Calculated properties

cesium peroxide (CsO) in P6̄2m; PBEsol; cell volume V (12 atoms) 291.4 Å³
CaLaCu₂As₂ in P3̄m1; r2SCAN+SOC; cell volume V 124.2 Å³; number of atoms in the cell 6
La₂Pt₂Bi in P4/mbm; PBE; cell volume V (Z = 2) 258.1 Å³; volume per atom 25.81 Å³
CaMg₂Cu₃As₃ in Amm2; HSE06; cell volume V (18 atoms) 310.3 Å³
TiSiC2 in R3m; HSE06; cell volume V (hexagonal axes, Z = 6) 278.3 Å³
K2AgCoF6 in Fm-3m; PBE; cell volume V 627.8 Å³; number of atoms in the cell 40
Hf₂Mo in P4/mmm; SCAN; cell volume V (Z = 2) 114.3 Å³; volume per atom 19.05 Å³
C₁₀H₁₆N₂O₇ in P1; r2SCAN+rVV10; cell volume V (Z = 2) 613.9 Å³; volume per atom 8.770 Å³